Calculations on CuNbO₃ (No. 161) with HSEsol yield a magnetic moment of 0.00 μB per formula unit. Calculations on Rh₃Si₂Te₄ (No. 14) with DFT (r2SCAN) yield a magnetic moment of 0.00 μB per formula unit. Calculations on L12 FePd₃ with DFT (PBEsol) yield a magnetic moment of 4.32 μB per formula unit. Calculations on SrCu₂P₂ (No. 139) with DFT (r2SCAN) yield a magnetic moment of 0.00 μB per formula unit. Calculations on AcZnSi (I41md) with DFT (r2SCAN) yield a magnetic moment of 0.4 μB per formula unit. With PBE+U, we obtain for GdZn₂Ge (No. 62) a magnetic moment of 0.00 μB per formula unit. Calculations on RbSbBrF₃ (No. 2) with r2SCAN+rVV10 yield a magnetic moment of 0.00 μB per formula unit. With r2SCAN+U, we obtain for Pb₂VOF₆ (No. 15) a magnetic moment of 1.0 μB per formula unit. With r2SCAN+D4, we obtain for BiSbSe₂S (No. 156) a magnetic moment of 0.00 μB per formula unit. With r2SCAN+U, we obtain for SrNi2V2O8·2H2O (C2/m) a magnetic moment of 0.00 μB per formula unit. With hybrid DFT (HSE06), we obtain for H₄MnSOCl₂ (No. 5) (remark: another spin order may be lower) a magnetic moment of 5.00 μB per formula unit. Calculations on B2 TiAu (Pm-3m) with hybrid DFT (HSE06) (remark: another spin order may be lower) yield a magnetic moment of 1.59 μB per formula unit. With DFT (r2SCAN), we obtain for Tm₃Ni₂In₄ (No. 189) (remark: 4f moments left out) a magnetic moment of 0.00 μB per formula unit. Calculations on Sc16W15MoN48 (R3) with r2SCANh yield a magnetic moment of 0.00 μB per formula unit. With DFT-LDA, we obtain for FeBi2 (I4/mcm) (remark: other calculations of this phase find no net moment) a magnetic moment of 2.06 μB per formula unit. With r2SCAN+U, we obtain for NiP₂O₇ (No. 2) a magnetic moment of 4.0 μB per formula unit.